Computed values

We ran r2SCAN+rVV10 on barium uranate(IV) [Pnma] (remark: the magnetic order is undecided) and found that its magnetic moment per formula unit is 2.0 μB.
We ran r2SCAN on intermetallic TiMnCu4Zn2 [P4/mmm] and found that its magnetic moment per formula unit is 0.00 μB.